Simulation summary

Calculations on Cd₂Sn₂As₃P [#5] with HSE06 yield a theoretical band gap of 0.45 eV.
With r²SCAN+rVV10 with HSE06 band edges, we obtain for the Cs vacancy (V_Cs) in Cs₂CdSn₃Se₈ [#19] (at (0.25, 0.88, 0.05), Wyckoff 4a) (remark: further charges may be stable) an emission FWHM at 300 K for electron capture in charge state 0 of 0.43 eV.
With r2SCAN, we obtain for amorphous titanium zirconium niobium oxide (Zr/(Ti+Zr+Nb) = 0.33, Nb/(Ti+Zr+Nb) = 0.29) (remark: a learned potential made the glass) a zero-frequency dielectric constant of 25.194.
Calculations on Sr₁₆Cu₈O₂₃ [#2] with r2SCAN yield a formation energy from the elements of -2.31 eV/atom.